First-principles data

At the MACE-MPA-0+D3(BJ) (machine-learned potential) level, Cu2ZnSnS4 [I-42m] shows a unit cell volume (Z = 2) of 313.5 Å³.

According to DFT (PBEsol), Cd4HgS5 [I-4] has a unit cell volume of 496.5 Å³ and a number of atoms in the cell of 20.